Q: What does B3LYP give for AlInGa4P4Sb2 (space group C2)?
A: The atomic volume is 24.9 Å3/atom.

Q: What does DFT (r2SCAN) give for ordered Ta0.5Nb0.5B2 (space group P6/mmm, #191)?
A: The atomic volume is 9.2 Å3/atom.